Sc6AsP2S3 (space group C2/m) | r²SCAN | g(E_F) 0.36 per eV per atom
NbNiRu (space group Amm2, No. 38) | r²SCAN | g(E_F) 0.60 per eV per atom
Pd4Cu3Ag (space group P4/mmm, No. 123) | r²SCAN | g(E_F) 0.38 per eV per atom
YNi2Sb (space group P63/mmc) | r²SCAN | g(E_F) 0.47 per eV per atom
Ti2Cu (space group I4/mmm) | r²SCAN | g(E_F) 0.45 per eV per atom
ordered Ba0.25Ca0.75Al2 (space group P3m1, No. 156) | r²SCAN | g(E_F) 0.46 per eV per atom
FeAl5 (space group Pmma, No. 51) | r²SCAN | g(E_F) 0.31 per eV per atom
Co21Ge2B6 (space group Fm-3m) | r²SCAN | g(E_F) 0.78 per eV per atom
Ni4GaSn (space group Pmc21, No. 26) | r²SCAN | g(E_F) 0.34 per eV per atom
InGa14Sn (space group Amm2, No. 38) | r²SCAN | g(E_F) 0.36 per eV per atom
Sc4ZnGa (space group P21/m, No. 11) | r²SCAN | g(E_F) 0.78 per eV per atom
Ca6CuAg2 (space group Immm) | r²SCAN | g(E_F) 0.82 per eV per atom